Calculated properties

compound  symmetry  system  functional  average DOS within approximately ±0.4 eV of the Fermi level [states/eV per atom]
Ag1 Al3 Sc4  Pmmm  neutral Ag on the Al site (site 1 of 2), 32-atom cell  HSE12s  0.515